[revPBE] Hg₂SO₄ (mercurous sulfate) (P2/c): computed band gap = 2.53 eV
[r2SCAN+rVV10] non-crystalline La-Nb-Ba-O (cation ratio La:Nb:Ba = 50:37:13) (remark: a learned potential made the glass): density = 5.58 g/cm³